orthorhombic Au2Li (#71)
functional: DFT (r2SCAN)
crystallographic density Dx: 13.66 g/cm3
cohesive energy of the solid: 3.21 eV/atom
total density of states (TDOS) at EF: 0.25 per eV per atom

anti-Ruddlesden-Popper Ca4Sb2O (#139)
functional: r2SCAN+rVV10
crystallographic density Dx: 3.95 g/cm3
ΔE vs. competing phases: -74 meV per atom
cohesive energy of the solid: 4.35 eV/atom

cubic Cu3Sm3Sb4 (#220)
functional: DFT (PBE)
crystallographic density Dx: 8.21 g/cm3
ΔE vs. competing phases: -26 meV per atom

orthorhombic PtCuK2O4 (#65)
functional: DFT (r2SCAN)
crystallographic density Dx: 6.08 g/cm3
ΔE vs. competing phases: 23 meV per atom
cohesive energy of the solid: 3.94 eV/atom

tetragonal Al3GaNi3Si2 (#119)
functional: DFT (r2SCAN)
crystallographic density Dx: 5.02 g/cm3
ΔE vs. competing phases: 28 meV per atom
cohesive energy of the solid: 4.58 eV/atom
total density of states (TDOS) at EF: 0.36 per eV per atom

hexagonal Ti3Ge2N4 (#194)
functional: DFT (r2SCAN)
crystallographic density Dx: 5.65 g/cm3
cohesive energy of the solid: 5.55 eV/atom
total density of states (TDOS) at EF: 0.39 per eV per atom

orthorhombic CoThB4 (#65)
functional: DFT (r2SCAN)
crystallographic density Dx: 8.73 g/cm3
ΔE vs. competing phases: 123 meV per atom
cohesive energy of the solid: 6.41 eV/atom
total density of states (TDOS) at EF: 0.16 per eV per atom

monoclinic CoV2O5H (#9)
functional: DFT (r2SCAN)
crystallographic density Dx: 4.74 g/cm3
ΔE vs. competing phases: 53 meV per atom
cohesive energy of the solid: 5.43 eV/atom

cubic In2ScNaCl6 (#225)
functional: r2SCAN+rVV10
crystallographic density Dx: 3.20 g/cm3
ΔE vs. competing phases: 17 meV per atom
cohesive energy of the solid: 3.68 eV/atom

monoclinic PtTeCl (#14), no spin
functional: r2SCAN+D4
crystallographic density Dx: 7.68 g/cm3

Cs2CaO2 (Ibam)
functional: DFT (PBE)
crystallographic density Dx: 4.39 g/cm3
ΔE vs. competing phases: 100 meV per atom
cohesive energy of the solid: 3.58 eV/atom

tetragonal TaN (#109)
functional: DFT (PBE)
crystallographic density Dx: 14.79 g/cm3
mean nearest-neighbor separation: 2.227 angstrom
a: 2.917 angstrom
unit cell dimension c: 10.29 angstrom
average distance between Ta and its 6 nearest neighbours: 2.240 angstrom
experiment: TaN (phase not stated): density = 13.8 g/cm³ (given as specific gravity)